Within r²SCAN, orthorhombic Mn₃Pd₅ (space group Cmmm) (at 600 kelvin) (remark: metallic, and in good metals electrons carry most of the heat; by PBEsol, their part is 81 W/(m K) at 300 K; the lattice part leaves out scattering by electrons, so may be too high) is found to have a lattice thermal conductivity of 2.6 W m-1 K-1, a monoisotopic lattice thermal conductivity of 2.7 W m-1 K-1, a lattice thermal conductivity including grain-boundary scattering (100 nm grains) of 2.3 W m-1 K-1, a phonon thermal diffusivity of 0.96 mm²/s, an isochoric heat capacity per unit volume of 2.76 MJ/(m³ K) and a heat-capacity-weighted anharmonic linewidth (% of frequency) of 3.4.
Within r²SCAN, tetragonal VNi₁₂Zn₃ (space group P4/mmm) is found to have a magnetization M of 0.2 μB per atom.